With r2SCAN+U shifted to the HSE06 gap, we obtain for TiVO<sub>4</sub> (Pm, No. 6) a calculated absorption edge offset above E<sub>g</sub> of 0.32 eV, a photon energy at which the direct absorption coefficient reaches 10 μm⁻¹ of 2.86 eV, an α<sub>dir</sub>(589 nm) of 0.00 per μm and an ideal solar cell efficiency for a 0.5 μm thick absorber with direct absorption only of 6.0 %. With HSE06 hybrid DFT, we obtain for Ta2SeS3 (P-6m2) a maximum absolute site-projected moment within Ta spheres of 0.46 μB. Calculations on NaAuF2 (P21/m) with HISS (remark: doubtful: it relaxed to a cell whose proportions differ from the given one's by over 8%) yield a mean atomic volume of 14.7 A^3/atom. With mBEEF, we obtain for Pb<sub>4</sub>HgS<sub>4</sub>Te (I4/m, No. 87) (remark: doubtful: it includes the strain energy of another functional's geometry) an enthalpy of formation of -0.38 eV/atom. Calculations on Mn<sub>2</sub>Fe<sub>3</sub>Ni<sub>3</sub> (P4mm, No. 99) with r2SCAN meta-GGA yield an electronic density of states near the Fermi level (within about 0.4 eV) of 0.624 states/eV per atom, a spin polarization near E<sub>F</sub> of -48.71 % and a largest local magnetic moment (spin contribution) of 3.644 μB. Calculations on interstitial Rh in RhSbS3 (Pnma) with r2SCAN with HSE06 band edges (remark: further charges may be stable) yield a number of unpaired electrons in the +3 charge state of 0.00, a number of unpaired electrons in the +2 charge state of 1, a number of unpaired electrons in the 0 charge state of 1 and a number of unpaired electrons in the -1 charge state of 0.00. Calculations on InAl<sub>5</sub>N<sub>3</sub>As<sub>3</sub> (Cm, No. 8) with GGA-PBEsol yield an electronic density of states near the Fermi level (within about 0.4 eV) of 0.073 states/eV per atom. With MACE-MPA-0 (machine-learned potential), we obtain for MnGaGe (P4/nmm, No. 129) (-2.4% [100] uniaxial strain, lateral dimensions fixed) a lowest Γ-point phonon frequency excluding acoustic modes (imaginary reported as negative) of 96.01 cm⁻¹. With r2SCAN+U, we obtain for bismuth nickelate (BiNiO<sub>3</sub>) (R-3, No. 148) a plasma frequency ω<sub>p</sub> of 1.34 eV, a r.m.s. Fermi speed of 1.62 ×10⁵ m/s, a λ × ρ<sub>0</sub> of 79.5 ×10⁻¹⁶ Ω m², a minimum plasma energy ħω_p of 1.29 eV, a Drude plasma energy (maximum over directions) of 1.42 eV and a ρ × λ (best axis) of 60.0 ×10⁻¹⁶ Ω m². Calculations on YRuSn<sub>3</sub> (I4mm, No. 107) with r2SCAN meta-GGA yield a R(450 nm) of 52 %, a R(550 nm) of 54 %, a R(633 nm) of 55 % and a R(650 nm) of 56 %. With r2SCAN+rVV10, we obtain for Ba<sub>3</sub>Po<sub>2</sub>Se (P-3m1, No. 164) a principal EFG component V<sub>zz</sub> at the Po site of 4.95 ×10²¹ V/m², a quadrupole asymmetry parameter for polonium of 0.00, a principal EFG component V<sub>zz</sub> at the Se site of -2.27 ×10²¹ V/m² and a quadrupole asymmetry parameter for selenium of 0.00. Calculations on Ag<sub>12</sub>Ga<sub>3</sub>Sn (P4/mmm, No. 123) with r2SCAN meta-GGA yield a C<sub>abs</sub>/V of a small sphere in water (400–700 nm) of 25 μm²/μm³ and a C<sub>abs</sub>/V of a small sphere in water (700–1350 nm) of 1.3 μm²/μm³. Calculations on Ru(0001) on SrF2(111) (fluorite structure) with r2SCAN+rVV10 (remark: this method failed a lab check: a work of adhesion's change between two substrates) yield a reversible work per unit area to separate the interface into two free surfaces of 0.58 J/m², a W<sub>ad</sub> (capped at 2γ_metal) of 0.58 J/m² and an angle of contact of 145 °. With HSE06 hybrid DFT, we obtain for a N interstitial (N<sub>i</sub>) in a-N<sub>0.5714</sub>Si<sub>0.4286</sub> (remark: this method failed its lab check in oxides; a learned potential made the glass) a σ of ε(+1/0) − E<sub>VBM</sub> over sites of 0.42 eV, a σ of ε(0/-1) − E<sub>VBM</sub> over sites of 0.70 eV, a σ of ε(-1/-2) − E<sub>VBM</sub> over sites of 0.94 eV, a σ of ε(-2/-3) − E<sub>VBM</sub> over sites of 1.02 eV, a σ of ε(+1/-1) − E<sub>VBM</sub> over sites of 0.53 eV and a σ of ε(-1/-3) − E<sub>VBM</sub> over sites of 0.92 eV. With r2SCAN with HSE06 band edges, we obtain for Mn on Y's site in YAlO3 (Pnma) (in the growth that favours it most) a formation energy at the VBM for charge state +1 of 0.25 eV, a formation energy at the VBM for charge state -1 of 4.18 eV and a formation energy at the VBM for charge state -2 of 11.31 eV. With PBE0-1/3, we obtain for H<sub>4</sub>CdO<sub>2</sub>F<sub>2</sub> (C2/m, No. 12) (in the H<sub>4</sub>NiO<sub>2</sub>F<sub>2</sub> lattice) a calculated E<sub>g</sub>^dir of 7.754 eV.